First-principles data

At the LDA level, Sn8Au2PdNi in I4/mmm (remark: doubtful: it includes the strain energy of another functional's geometry) shows an energy of mixing from PdAuSn4 and NiAuSn4 in the P4/mmm structure of -1.166 meV/atom.